First-principles data

We ran r²SCAN+rVV10 with HSE06 band edges on a strontium-site vacancy (VSr) in orthorhombic BiMgSbSr2 [Cmc21] (4a site at x = 0, y = 0.03, z = 0, growth conditions giving the lowest defect formation energy) and found that its formation energy with Fermi level in mid gap is 1.38 eV.

When a gallium self-interstitial (Ga_i) in orthorhombic GaLa3O6 [Cmc21] (at the chemical potential limit most favorable to the defect) is calculated with r²SCAN with HSE06 band edges (remark: further charges may be stable), the formation energy with Fermi level at valence band top (charge -3) is 17.93 eV.

We ran r2SCAN on rhombohedral AgAlBaMg [R3m] and found that its plasma frequency is 3.45 eV, its rms Fermi velocity is 4.83 ×10⁵ m/s, its resistivity times mean free path is 23.7 ×10⁻¹⁶ Ω m², its lowest plasma frequency is 2.42 eV, its highest plasma frequency is 3.87 eV and its resistivity times mean free path along best axis is 20.5 ×10⁻¹⁶ Ω m².

When hexagonal Al6YZr2 [P6/mmm] is calculated with r2SCAN, the colour CIELAB (L*) is 75, the colour CIELAB (a*) is 3, the colour CIELAB (b*) is 1 and the colour CIELAB (C*) is 3.

We ran r²SCAN+rVV10 on La4GeBi2 [I-42d] and found that its nearest neighbours (La–Ge) is 3.05 Å and its nearest neighbours (La–Bi) is 3.26 Å.

We ran HSE06 on monoclinic Ba2N6SrTc2 [C2/m] and found that its calculated least direct gap is 2.87 eV and its calculated band gap with spin-orbit coupling is 2.68 eV.

We ran r2SCAN on monoclinic BaGe2Ni3 [C2/m] and found that its mean Bader basin volume (Ba) is 27.0 Å³, its mean Bader basin volume (Ni) is 13.6 Å³ and its mean Bader basin volume (Ge) is 20.6 Å³.

When K4Bi2O5 [P-1] is calculated with r2SCAN, the elastic constant (C24) is 6.9 GPa, the elastic constant (C25) is 2.6 GPa, the elastic constant (C26) is 0.7 GPa, the elastic constant (C34) is 5.4 GPa, the elastic constant (C35) is 3.3 GPa and the elastic constant (C36) is -0.3 GPa.

We ran r²SCAN+SOC on monoclinic S6Sb3Sc [P21/m] and found that its valence spin splitting is 0.00 meV, its valence spin splitting coefficient α is 0.00 eV Å, its conduction spin splitting is 0.00 meV and its conduction spin splitting coefficient α is 0.00 eV Å.

When orthorhombic bismuth selenide is calculated with r²SCAN+rVV10, the elastic constant (C44) is 26.1 GPa, the elastic constant (C55) is 22.6 GPa and the elastic constant (C66) is 3.5 GPa.

When monoclinic Na3O6SbZn2 [C2/m] is calculated with r2SCAN, the nearest neighbours (Sb–O) is 2.01 Å, the nearest neighbours (Zn–O) is 2.14 Å and the nearest neighbours (Na–O) is 2.34 Å.

We ran r2SCAN on trigonal BaO6OsTe [P312] and found that its field gradient Vzz (Ba) is -10.5 ×10²¹ V/m², its field gradient's asymmetry (Ba) is 0.00, its quadrupole coupling size (Ba) is 60.1 MHz, its highest NQR line (Ba) is 30.0 MHz, its field gradient Vzz (Te) is 7.00 ×10²¹ V/m² and its field gradient's asymmetry (Te) is 0.00.